Simulation summary

SrRu2O6 (space group P63/mcm) (at 300 K) was studied in r2SCAN, where its a-axis phonon thermal conductivity κph equals 8.9 W/m·K, its κ_lat (b axis) equals 8.9 W/m·K and its c-axis phonon thermal conductivity kph equals 4.7 W/m·K.
Within r²SCAN+rVV10, the palladium sulfide PdS2 (space group C2/m) (T = 300 K) is found to have a κL of 17 W/m·K, a κL (isotopically pure) of 17 W/m·K, a lattice thermal conductivity at a grain size of 100 nm of 11 W/m·K, a phonon thermal diffusivity of 8.6 mm²/s, a volumetric heat capacity at constant volume of 1.95 MJ/(m³ K) and a specific-heat-weighted anharmonic phonon linewidth in percent of frequency of 0.81.